DFT results

orthorhombic Bi2InLiCs2 in Ibam | r2SCAN+rVV10 | field gradient Vzz (Cs) -2.06 ×10²¹ V/m² | field gradient's asymmetry (Cs) 0.35 | quadrupole coupling size (Cs) 0.171 MHz | highest NQR line (Cs) 0.036 MHz | field gradient Vzz (Li) -0.057 ×10²¹ V/m² | field gradient's asymmetry (Li) 1
NaCa2IO6 in P21/c, at 600 K | DFT (r2SCAN) | lattice thermal conductivity (a) 1.6 W/(m K) | lattice thermal conductivity (b) 1.7 W/(m K) | lattice thermal conductivity (c) 1.4 W/(m K)
rhombohedral Cu2RhMgSc4 in R-3m | DFT (r2SCAN) | elastic constant (C11) 135 GPa | elastic constant (C12) 72.9 GPa | elastic constant (C13) 53.5 GPa | elastic constant (C33) 152 GPa | elastic constant (C44) 27.9 GPa | elastic constant (C14) -4.7 GPa
β-FeP4 | hybrid DFT (HSE06) | calculated band gap 1.73 eV [lab value: FeP4 (monoclinic, P21/c): band gap = 0.32 eV (300 K, thermal gap, twice the resistivity activation energy, resistivity vs temperature)]
zinc-blende CdS in F-43m | RPBE | elastic constant C33 60.4 GPa | elastic constant C44 25.3 GPa | elastic constant C66 25.3 GPa
trigonal Pt2MgYSi2 in P-3m1 | DFT (r2SCAN) | shear modulus 58.2 GPa | Young's modulus 153 GPa | Poisson ratio 0.31 | density 8.86 g/cm³ | hydrostatic bulk modulus 126 GPa | universal anisotropy index 0.50
Ni5Pd3Ag2 in C2 | hybrid DFT (HSE06) (remark: doubtful: the cell isn't fully relaxed) | density of states within about 0.4 eV of the Fermi level 0.279 states/eV per atom | spin polarisation near the Fermi level -13.77 % | largest spin moment on one atom 1.028 μB
AmCl3·6H2O in P2/c | r2SCAN+rVV10 | electrons per atom (filled shells, H 1s) 0.4 | band centre from the valence band top (filled shells, H 1s) -8.02 eV | electrons per atom (filled shells, Cl 3p) 5.5 | band centre from the valence band top (filled shells, Cl 3p) -2.38 eV
trigonal ordered Cs1.5K0.5MoS4 in P-3m1 | r2SCAN+rVV10 | electron density of states mass 4.0 m_e | effective density of conduction states at 300 K 2e+20 per cm³ | distance to the next conduction band 0.09 eV | hole mass 2.5 m_e | hole density of states mass 5.7 m_e | effective density of valence states at 300 K 3.4e+20 per cm³
monoclinic ordered Hf0.5Zr0.5PdSn in Pm | DFT (r2SCAN) | volume 21.2 Å³/atom
zircon-type HfSiO4, yttrium–silicon complex (Y_Hf–Si_Hf) | PBE0 (remark: the host may rearrange around Si_Hf–Y_Hf(+1)) | transition level above valence band (+1/0) 0.98 eV
trigonal Nb2Mg4O9 in P-3c1, oxygen-site fluorine (F_O), site 6f at 0.29 0 0.25 | r2SCAN with HSE06 band edges (remark: further charges may be stable) | unpaired electrons (charge +1) 0.00 | unpaired electrons (charge 0) 1